Simulation summary

| Compound | Symmetry | Case | Theory | Average electron effective mass [m0] |
|---|---|---|---|---|
| NiTa<sub>2</sub>O<sub>6</sub> | Pbcn, no. 60 | - | r²SCAN+U | 3.00 |
| SnSe | I4/m | +0.8% biaxial strain in the (001) plane | GGA-PBEsol | 0.43 |
| wurtzite LiBr | - | at 1.5 GPa | GGA-PBEsol | 0.39 |
| CsInS<sub>2</sub> | R-3m, no. 166 | - | GGA-PBEsol | 0.21 |